half-Heusler PdTmSb; HSE06 (remark: doubtful: the run may have ended in a false, metastable or unconverged electronic or spin state; other calculations of this phase find no net moment); total spin moment per formula unit 1.83 μB
orthorhombic Au5Cr3 in Cmmm; MS1 (remark: not the ground state); total spin moment per formula unit 12.73 μB
tetragonal Nb2Ba3O7 in I4/mmm; r2SCAN; total spin moment per formula unit 0.00 μB
tetragonal Zn2NiPd3 in P4/mmm; PBEsol+SOC (remark: another spin order may be lower); total spin moment per formula unit 0.66 μB
tetragonal SnCr6Mg in I4/mmm; r2SCAN; total spin moment per formula unit 0.37 μB
rhombohedral Fe3GaO6 in R3; PBE+U; total spin moment per formula unit 5.0 μB
monoclinic magnesium dititanate in C2/m; r2SCAN; total spin moment per formula unit 0.00 μB
rhombohedral Hg2Pd3S2 in R-3m; r2SCAN; total spin moment per formula unit 0.00 μB
VSnS4 in P-3m1; RPBE (remark: another spin order may be lower); total spin moment per formula unit 1.01 μB
Fe5Ni3 in Cmmm; r2SCAN; total spin moment per formula unit 16.50 μB
monoclinic Co2AgCsCl6 in C2/c; r2SCAN+U+rVV10; total spin moment per formula unit 0.00 μB
monoclinic NpAg2Cs2Se4 in C2/m; r2SCAN+rVV10; total spin moment per formula unit 0.00 μB